Calculated properties

ZrTa2MoSi2 (Cm) by PBEsol → unit cell volume 192.3 Å³, number of atoms in the cell 12, volume per atom 16.03 Å³
CuHfZr3Ta3O16 (P1, triclinic) by r2SCAN → volume of the conventional unit cell 259.7 Å³, number of formula units Z 1
TlAgMnSnBr6 (R3, rhombohedral) by PBEsol → cell volume V (hexagonal axes) 894.5 Å³, number of atoms in the cell 30
NaGaGe (P4/nmm, tetragonal) by r²SCAN+rVV10 → cell volume V 126.6 Å³, number of atoms in the cell 6, volume per atom 21.10 Å³